{"formula": "monoclinic zinc tungsten oxide", "case": "V_{O} defect, site 4g at 0.28 0.39 0.06, in the growth that favours it most", "xc": "r²SCAN with HSE06 band edges", "remark": "further charges may be stable", "E_form at the VBM (q = +2) [eV]": -4.43, "E_form at the VBM (q = +1) [eV]": -1.26, "E_form at the VBM (q = 0) [eV]": 2.15, "E_form at the VBM (q = -1) [eV]": 6.23, "E_form at the VBM (q = -2) [eV]": 10.33}
{"formula": "gallium(III) iodate", "sg": "P63", "case": "F_{O} defect, site 6c at 0.05 0.22 0.89, in equilibrium with the phases into which the crystal would decompose", "xc": "r²SCAN with HSE06 band edges", "E_form at the VBM (q = +1) [eV]": -1.42, "E_form at the VBM (q = 0) [eV]": 1.55, "E_form at the VBM (q = -1) [eV]": 4.09}
{"formula": "CuAu-ordered copper indium disulfide", "case": "Sn_{In} defect, in the growth that favours it most", "xc": "r²SCAN with HSE06 band edges", "E_form at the VBM (q = +1) [eV]": -0.30, "E_form at the VBM (q = 0) [eV]": 0.80, "E_form at the VBM (q = -1) [eV]": 2.17}
{"formula": "double perovskite MoZnBa2O6", "case": "F_{O} defect, in the growth that favours it most", "xc": "r²SCAN with HSE06 band edges", "remark": "further charges may be stable", "E_form at the VBM (q = +1) [eV]": -2.55, "E_form at the VBM (q = 0) [eV]": 0.36}
{"formula": "Ga2TeSe4", "sg": "I4/m", "case": "I on Se's site, in the growth that favours it most", "xc": "r²SCAN+rVV10 with HSE06 band edges", "remark": "further charges may be stable", "E_form at the VBM (q = +1) [eV]": 0.78, "E_form at the VBM (q = 0) [eV]": 2.36, "E_form at the VBM (q = -1) [eV]": 4.70}
{"formula": "In2Ca3As4", "sg": "Pnnm", "case": "As_{i} defect, in the growth that favours it most", "xc": "r²SCAN+rVV10 with HSE06 band edges", "remark": "further charges may be stable", "E_form at the VBM (q = +1) [eV]": 1.70, "E_form at the VBM (q = 0) [eV]": 2.10, "E_form at the VBM (q = -1) [eV]": 2.36}
{"formula": "ordered Sc0.25Al0.75N", "sg": "Cm", "case": "Al_{N} defect, site 2a at 0.3 0 0.29, in the growth that favours it most", "xc": "r²SCAN with HSE06 band edges", "E_form at the VBM (q = +1) [eV]": 3.06, "E_form at the VBM (q = 0) [eV]": 5.98, "E_form at the VBM (q = -1) [eV]": 9.41}
{"formula": "AlTlGeS3", "sg": "P21/m", "case": "Ge_{Al} defect, in the growth that favours it most", "xc": "r²SCAN with HSE06 band edges", "remark": "further charges may be stable", "E_form at the VBM (q = +1) [eV]": 0.45, "E_form at the VBM (q = 0) [eV]": 0.66, "E_form at the VBM (q = -1) [eV]": 0.85}
{"formula": "MgAgAsO4", "sg": "I-4", "case": "V_{Ag} defect, in equilibrium with the phases into which the crystal would decompose", "xc": "r²SCAN with HSE06 band edges", "remark": "further charges may be stable", "E_form at the VBM (q = 0) [eV]": 0.78, "E_form at the VBM (q = -1) [eV]": 2.52}
{"formula": "GaHg2AgS4", "sg": "I-42m", "case": "F_{S} defect, in the growth that favours it most", "xc": "r²SCAN with HSE06 band edges", "remark": "further charges may be stable", "E_form at the VBM (q = +1) [eV]": -0.18, "E_form at the VBM (q = -1) [eV]": 2.19}
{"formula": "BeLiP", "sg": "P4/nmm", "case": "Si_{P} defect, in the growth that favours it most", "xc": "r²SCAN with HSE06 band edges", "E_form at the VBM (q = +1) [eV]": 1.31, "E_form at the VBM (q = 0) [eV]": 1.45, "E_form at the VBM (q = -1) [eV]": 1.80}
{"formula": "MgCaBaSbP", "sg": "Cmc21", "case": "O_{Sb} defect, in the growth that favours it most", "xc": "r²SCAN+rVV10 with HSE06 band edges", "E_form at the VBM (q = +1) [eV]": 1.61, "E_form at the VBM (q = 0) [eV]": 2.81, "E_form at the VBM (q = -1) [eV]": 4.72}
{"formula": "KNaLaNbO5", "sg": "P4/nmm", "case": "Zr on La's site, in the growth that favours it most", "xc": "r²SCAN with HSE06 band edges", "remark": "further charges may be stable", "E_form at the VBM (q = 0) [eV]": 2.12, "E_form at the VBM (q = -1) [eV]": 6.84}
{"formula": "BaLa2PdO5", "sg": "P4/mbm", "case": "K on Ba's site, in the growth that favours it most", "xc": "r²SCAN with HSE06 band edges", "remark": "further charges may be stable", "E_form at the VBM (q = +1) [eV]": 1.27, "E_form at the VBM (q = -1) [eV]": 1.43}
{"formula": "ordered Cd0.5Zn0.5O", "sg": "Pna21", "case": "V_{Cd} defect, in the growth that favours it most", "xc": "r²SCAN with HSE06 band edges", "E_form at the VBM (q = +4) [eV]": 4.09, "E_form at the VBM (q = +2) [eV]": 3.60, "E_form at the VBM (q = +1) [eV]": 3.59, "E_form at the VBM (q = -1) [eV]": 4.83, "E_form at the VBM (q = -2) [eV]": 5.89}
{"formula": "CuCaSb", "sg": "P63/mmc", "case": "Ca_{i} defect, in the growth that favours it most", "xc": "r²SCAN with HSE06 band edges", "E_form at the VBM (q = +2) [eV]": 4.22, "E_form at the VBM (q = +1) [eV]": 4.25, "E_form at the VBM (q = 0) [eV]": 4.43, "E_form at the VBM (q = -2) [eV]": 5.39}
{"formula": "CuC3NH4I", "sg": "P-1", "case": "V_{Cu} defect, in equilibrium with the phases into which the crystal would decompose", "xc": "r²SCAN+rVV10 with HSE06 band edges", "E_form at the VBM (q = 0) [eV]": 1.31, "E_form at the VBM (q = -1) [eV]": 1.61}
{"formula": "CdI2-type nickel(IV) oxide", "case": "Cl_{O} defect, in equilibrium with the phases into which the crystal would decompose", "xc": "r²SCAN+rVV10 with HSE06 band edges", "E_form at the VBM (q = +1) [eV]": 0.83, "E_form at the VBM (q = 0) [eV]": 2.50, "E_form at the VBM (q = -1) [eV]": 4.61}
{"formula": "InCuSeS", "sg": "Cc", "case": "In_{Cu} defect, in the growth that favours it most", "xc": "r²SCAN with HSE06 band edges", "E_form at the VBM (q = +2) [eV]": -0.52, "E_form at the VBM (q = +1) [eV]": 0.44, "E_form at the VBM (q = 0) [eV]": 1.44}
{"formula": "dibarium germanate", "sg": "P21/c", "case": "Cl_{O} defect, site 4e at 0.3 0.51 0.07, in the growth that favours it most", "xc": "r²SCAN with HSE06 band edges", "E_form at the VBM (q = 0) [eV]": 3.34, "E_form at the VBM (q = -1) [eV]": 7.36}
{"formula": "ordered Ga0.25Al0.75N", "sg": "Pmn21", "case": "H_{i} defect, in the growth that favours it most", "xc": "r²SCAN with HSE06 band edges", "E_form at the VBM (q = +1) [eV]": -0.12, "E_form at the VBM (q = 0) [eV]": 3.67, "E_form at the VBM (q = -1) [eV]": 6.15}
{"formula": "LuRbO2", "sg": "R-3m", "case": "Ce_{Lu} defect, in the growth that favours it most", "xc": "r²SCAN with HSE06 band edges", "E_form at the VBM (q = +1) [eV]": -3.03, "E_form at the VBM (q = 0) [eV]": 0.31, "E_form at the VBM (q = -1) [eV]": 5.70}
{"formula": "Na6MgS4", "sg": "P63mc", "case": "Na on Mg's site, in the growth that favours it most", "xc": "r²SCAN with HSE06 band edges", "E_form at the VBM (q = +1) [eV]": 0.88, "E_form at the VBM (q = 0) [eV]": 1.23, "E_form at the VBM (q = -1) [eV]": 2.36}
{"formula": "CuAuIn2S4", "sg": "Fmm2", "case": "interstitial S, in the growth that favours it most", "xc": "r²SCAN with HSE06 band edges", "E_form at the VBM (q = 0) [eV]": 1.62, "E_form at the VBM (q = -1) [eV]": 3.54, "E_form at the VBM (q = -2) [eV]": 5.36}